Calculated properties

formula; space group; case; functional; result
bismuth scandate; C2/c; hydrogen in an interstitial position; DD-RSH-CAM; "E(−/+) - E_VBM 3.94 eV; E_CBM - E(−/+) 0.55 eV"
beta-Ge3N4; P63/m; Cr on Ge's site; r2SCAN with HSE06 band edges; "E(+/2+) - E_VBM 0.23 eV; E_CBM - E(+/2+) 3.47 eV; E(0/+) - E_VBM 1.26 eV; E_CBM - E(0/+) 2.45 eV; E(−/0) - E_VBM 3.07 eV; E_CBM - E(−/0) 0.63 eV"